DFT results

Compound, Symmetry, Method, Result
B2 AuZn, -, r²SCAN, unit-cell volume (Z = 1) 31.49 Å³; volume per atom 15.75 Å³
Cu2ZnGeTe2Se2, P1, vdW-DF-C09, unit cell volume (8 atoms) 199.3 Å³
BeB2 (beryllium diboride), "P6_3mc, #186", r²SCAN, cell volume V (Z = 2) 45.84 Å³; volume per atom 7.640 Å³
Au5Ga2SnPb, Cm, r²SCAN, unit cell volume (Z = 2) 373.6 Å³
Sc4Sn2N, I4/mmm, r2SCAN+D3(BJ), volume of the unit cell 281.3 Å³; number of formula units Z 2
Ag2ZnSi2, "C2/m, #12", GGA-PBEsol, cell volume V (Z = 2) 174.3 Å³
WRe3S6Te2, "P3m1, #156", r2SCAN+rVV10, volume of the conventional unit cell 237.9 Å³; number of formula units Z 1
Zn2C, "Fm-3m, #225", LDA, unit cell volume (Z = 4) 129.5 Å³; volume per atom 10.79 Å³